compound, symmetry, case, method, remark, result
AgH₃C₅O₃S, P1̄, -, DFT (r2SCAN), -, energy above hull 251 meV/atom; cohesive energy 4.93 eV/atom; density 2.90 g/cm³
FeOCl (iron oxychloride), Pmmn, -, revPBE+D3, D3 may have made this false; in its own antiferromagnetic order, net moment 0.0 μB per atom
UIn₃, Pm3̄m, -, PBEsol+SOC, -, net moment 0.0 μB per atom
Li3Zn2SbO6, C2/m, Sb on Zn's site, r²SCAN with HSE06 band edges, further charges may be stable, emission width at 300 K (hole capture at charge +1) 0.73 eV
Yb₂Tl, Pnma, -, DFT (r2SCAN), -, reflectance (450 nm) 56 %; reflectance (550 nm) 55 %; reflectance (633 nm) 56 %; reflectance (650 nm) 55 %
NaMgSb, P4/nmm, -, r²SCAN+rVV10 and r²SCAN, -, strongest infrared line 204 cm-1; strongest infrared line's intensity 351 km/mol; total infrared intensity 658 km/mol; highest polar longitudinal frequency 288 cm-1
CaInP, P4/nmm, -, r²SCAN+rVV10, -, unscreened plasma energy of free electrons 3.53 eV; least unscreened plasma energy over polarisations 2.15 eV; lowest plasmon 13.29 eV; sunlight absorbed by an opaque piece 59 %; daylight through a 10 nm film 48 %; width of hyperbolic range 0.23 eV
GeSiTe₃, P3̄1m, -, DFT (r2SCAN), -, bulk modulus 23 GPa
LiSi₂B, P4₂/nmc, 300 K, DFT (r2SCAN), -, cubic forces at classical thermal displacements percent of harmonic 16; four phonon percent of heat carrying phonons scattering 5; tunnelling percent of conductivity 4
Ba₂UZrO₆, C2/m, -, r²SCAN+U shifted to the HSE06 gap, -, refractive index at long wavelengths 2.08; electronic permittivity 4.32; refractive index at 589 nm 2.16; birefringence at long wavelengths 0.019; birefringence at 589 nm 0.050; onset of direct absorption at 1 per μm 2.47 eV
Fr₂AuCl₄, P4/mmm, -, hybrid DFT (HSE06), -, sizes of the largest moments within atomic spheres (Au) 0.45 μB; sizes of the largest moments within atomic spheres (Cl) 0.11 μB
TiTa₂NbMo₄, R3̄m, "neutral vacancy on the niobium sublattice, supercell of 32 atoms", hybrid DFT (HSE06), -, density of states within about 0.4 eV of the Fermi level 0.747 states/eV per atom
SrIrO₄, Cmc2₁, -, DFT (r2SCAN), -, computed least direct gap 0.46 eV; computed band gap with spin-orbit coupling 0.14 eV
Rb₂AgAs₃Se₆, P2₁/c, "tin replacing arsenic, 4e Wyckoff site, (x, y, z) = (0.34, 0.54, 0.37)", r²SCAN+rVV10 with HSE06 band edges, -, transition level above valence band (0/-1) 0.75 eV; transition level below conduction band (0/-1) 1.39 eV
ordered Cu₂SnSe₀.₅S₀.₅Te₂, Cm, -, DFT (r2SCAN), -, mean distance from the Sn site to its 4 nearest neighbours 2.715 Å
BaZnGe3, I4mm, (110) surface, DFT (r2SCAN), -, work function 3.7 eV